Computed values

## GaMn6TmGe5 in Cmm2, No. 35
r2SCAN+DMFT at 600 K with a fixed double counting results
resistivity change with the assumed scattering rate scaled by 0.1: 1 %
thermoelectric power factor S²σ of the paramagnetic phase at 600 K from DMFT: 0.1 μW/(cm K²)
paramagnetic DMFT electronic thermal conductivity at 600 K: 6.6 W/mK

## V7Fe17Ga8 in I4mm, double counting: fixed, bands: pbesol, kelvin: 600
PBEsol+DMFT at 600 K with a fixed double counting results
resistivity change with the assumed scattering rate scaled by 0.1: 44 %
paramagnetic DMFT electronic thermal conductivity at 600 K: 6.2 W/mK

## rutile niobium(IV) oxide, double counting: following, bands: r2scan, kelvin: 600
r2SCAN+DMFT at 600 K results
resistivity change with the assumed scattering rate scaled by 0.1: 83 %

## Rh<sub>3</sub>Cr in #194, double counting: fixed, bands: r2scan, kelvin: 600
r2SCAN+DMFT at 600 K with a fixed double counting results
resistivity change with the assumed scattering rate scaled by 0.1: 67 %